First-principles data

InGa5B2As8 (R3m, No. 160) was studied in GFN1-xTB (tight binding), where its unit cell volume (hexagonal axes, 48 atoms) equals 1024 Å³.
Zr2HfC3 (P-3m1, No. 164) was studied in PBEsol, where its unit cell volume (Z = 1) equals 75.32 Å³.
Within r2SCAN, Dy2Ni2Te (P-6m2, No. 187) is found to have a unit cell volume (Z = 1) of 113.2 Å³ and a volume per atom of 22.65 Å³.
CsRbNi9In11 (P-3m1) was studied in r2SCAN+rVV10, where its unit cell volume (44 atoms) equals 920.0 Å³.
Within r2SCAN, CeZrC2 (R-3m, No. 166) is found to have a unit cell volume (hexagonal axes) of 182.0 Å³ and a number of atoms in the cell of 12.
ordered W0.75Mo0.25O3 (Pmm2, No. 25) was studied in PBEsol, where its unit cell volume (16 atoms) equals 222.5 Å³ and its volume per atom equals 13.90 Å³.
Within HSE06, Ta3Ag2Au (C2/m) is found to have a unit cell volume of 207.9 Å³ and a number of formula units Z of 2.
MoW3 (Ama2) was studied in MACE-MPA-0 (machine-learned potential), where its unit cell volume equals 258.2 Å³ and its number of formula units Z equals 4.
Within r2SCAN+U+rVV10, Cu3O2F2 (P21/c, No. 14) is found to have a unit cell volume of 142.9 Å³ and a number of formula units Z of 2.
LaPd2Si2 (I4/mmm, No. 139) was studied in PET-MAD-S 1.6 (machine-learned potential), where its unit cell volume (Z = 2) equals 181.8 Å³.
Within PET-OMat-S (machine-learned potential), Cs3MoO8 (I-42m, No. 121) is found to have a unit cell volume of 480.7 Å³, a number of formula units Z of 2 and a volume per atom of 20.03 Å³.
Sc2CS (P63/mmc) was studied in r2SCAN, where its unit cell volume (Z = 2) equals 122.8 Å³.
Within BEEF-vdW, Cs5KSb2 (P-6m2) is found to have a unit cell volume of 462.2 Å³ and a number of formula units Z of 1.
Within PBEsol, Al2SnO5 (Cmcm, No. 63) is found to have a unit cell volume of 353.2 Å³ and a number of formula units Z of 4.
Ta5Al (Cmmm, No. 65) was studied in r2SCAN, where its unit cell volume equals 211.6 Å³ and its number of formula units Z equals 2.
Within r2SCAN, WMo2N3 (Cm, No. 8) is found to have a unit cell volume (24 atoms) of 241.0 Å³ and a volume per atom of 10.04 Å³.